{"compound": "YAuIn2", "space_group": "P4/mmm", "method": "DFT (r2SCAN)", "electron occupation of the 4d subshell per yttrium atom": 2.3, "occupied Y 4d band center relative to the Fermi level [eV]": -2.25, "electron occupation of the 5d subshell per gold atom": 9.6, "occupied Au 5d band center relative to the Fermi level [eV]": -4.57, "electron occupation of the 5s subshell per indium atom": 1.2, "occupied In 5s band center relative to the Fermi level [eV]": -5.48}
{"compound": "monoclinic HfZrTiNi3PdAs4", "space_group": "Pm", "method": "DFT (r2SCAN)", "electron occupation of the 4p subshell per arsenic atom": 3.8, "occupied As 4p band center relative to the Fermi level [eV]": -4.39}
{"compound": "rhombohedral Ti3Nb3Sb2", "space_group": "R32", "method": "DFT (r2SCAN)", "electron occupation of the 5p subshell per antimony atom": 3.6, "occupied Sb 5p band center relative to the Fermi level [eV]": -4.12}
{"compound": "monoclinic ordered ZnIn0.5Ga1.5", "space_group": "C2/m", "method": "DFT (r2SCAN)", "electron occupation of the 3d subshell per zinc atom": 9.9, "occupied Zn 3d band center relative to the Fermi level [eV]": -7.93, "electron occupation of the 5s subshell per indium atom": 1.4, "occupied In 5s band center relative to the Fermi level [eV]": -4.93, "electron occupation of the 5p subshell per indium atom": 1.9, "occupied In 5p band center relative to the Fermi level [eV]": -3.53}